[r2SCAN+D3(BJ)] rhenium platinum molybdenum sulfide (RePtMo2S8) (P-6m2): cell volume V (Z = 1) = 219.0 Å³, volume per atom = 18.25 Å³
[r²SCAN] indium aluminum oxide (InAlO3) (Pnma): cell volume V = 195.8 Å³, number of formula units Z = 4
[r2SCAN+rVV10] GaZr6CsSi9Te2 (P-4m2): cell volume V = 375.1 Å³, number of atoms in the cell = 19
[SevenNet-0 (machine-learned potential)] strontium calcium platinum oxide (SrCaPt3O8) (R3m): cell volume V (hexagonal axes, Z = 3) = 553.2 Å³, volume per atom = 14.19 Å³
[rVV10] rubidium lead bromide (RbPb2Br5) (I4/mcm): cell volume V (Z = 4) = 1042 Å³
[r²SCAN] barium zirconium hafnium oxide (Ba3ZrHf2O9) (P4/mmm): cell volume V (Z = 1) = 218.7 Å³
[r2SCAN+rVV10] chalcopyrite silver gallium telluride: cell volume V (Z = 4) = 482.2 Å³, volume per atom = 30.14 Å³
[GGA-PBE] lead zirconate (Amm2): cell volume V = 150.0 Å³, number of formula units Z = 2
[PBEsol+SOC] calcium platinum arsenide (CaPtAs) (P-6m2): cell volume V (Z = 1) = 62.45 Å³
[BLYP] Ba2SSe (R3m): cell volume V (hexagonal axes) = 442.8 Å³, number of formula units Z = 3, volume per atom = 36.90 Å³
[r²SCAN] thorium iron silicide (ThFeSi3) (I4mm): cell volume V (10 atoms) = 165.2 Å³, volume per atom = 16.52 Å³
[GGA-PBEsol] In2Ge2O7 (Fd-3m): cell volume V = 931.4 Å³, number of atoms in the cell = 88, volume per atom = 10.58 Å³
[GGA-PBEsol] gold cobalt oxide (AuCoO2) (R-3m): cell volume V (hexagonal axes) = 129.4 Å³, number of atoms in the cell = 12
[GGA-PBEsol] Ta3W2Nb (P4/mmm): cell volume V = 101.2 Å³, number of atoms in the cell = 6, volume per atom = 16.86 Å³
[PET-OMat-S (machine-learned potential)] intermetallic Ta3NiPt (Fmm2): cell volume V = 325.6 Å³, number of formula units Z = 4, volume per atom = 16.28 Å³
[GGA-PBEsol] SrBaKRbI6 (R3): cell volume V (hexagonal axes, 30 atoms) = 1488 Å³
[r²SCAN] CuFeS2 (I-42d): cell volume V (16 atoms) = 288.5 Å³
[r²SCAN] strontium lanthanum palladium arsenide (SrLa2Pd4As4) (Pmmm): cell volume V = 234.1 Å³, number of formula units Z = 1
[r²SCAN] intermetallic RhCu2Al4 (C2/m): cell volume V (Z = 2) = 193.0 Å³
[r²SCAN] cerium chromium nitride (Ce2CrN3) (Immm): cell volume V = 163.7 Å³, number of formula units Z = 2, volume per atom = 13.64 Å³
[r²SCAN] CaIrSb (F-43m): cell volume V (Z = 4) = 277.9 Å³
[PET-OMAD-S (machine-learned potential)] indium gallium telluride (InGaTe2) (P4/mmm): cell volume V = 107.4 Å³, number of formula units Z = 1
[r²SCAN] L10 GaTi: cell volume V (Z = 1) = 30.88 Å³, volume per atom = 15.44 Å³
[GGA-PBE] Ru5Co (P-3m1): cell volume V = 160.3 Å³, number of atoms in the cell = 12, volume per atom = 13.36 Å³
[r²SCAN] TaRh2Pd (P4/mmm): cell volume V (4 atoms) = 58.64 Å³
[PET-OMat-S (machine-learned potential)] Mo2Fe (Fmmm): cell volume V = 172.5 Å³, number of formula units Z = 4, volume per atom = 14.37 Å³
[r²SCAN] Y4AuO16P3 (P1): cell volume V = 285.6 Å³, number of atoms in the cell = 24
[GGA-PBEsol] intermetallic Ru3Ni2Co2 (C2/m): cell volume V = 164.3 Å³, number of formula units Z = 2
[SevenNet-0 (machine-learned potential)] Cs4GaNbCl12 (R-3m): cell volume V (hexagonal axes) = 1881 Å³, number of formula units Z = 3
[BLYP] cubic boron arsenide: cell volume V = 115.6 Å³, number of formula units Z = 4, volume per atom = 14.45 Å³
[GGA-PBE] Ag5SbTe4 (Cmc21): cell volume V = 1132 Å³, number of formula units Z = 4, volume per atom = 28.31 Å³
[HSE03] intermetallic ZrTa (P4/nmm): cell volume V = 82.55 Å³, number of formula units Z = 2